formula, symmetry, theory, Fröhlich α (electrons), electron polaron binding energy E_p [meV], polaron-renormalized electron effective mass [m_e], hole Fröhlich coupling constant, hole-polaron binding energy E_b [meV], ⟨ħω_LO⟩ [meV]
tetragonal MgHgSn2P4, I-4, r²SCAN+rVV10 and r²SCAN, 0.152, 4.8, 0.095, 0.368, 12, 32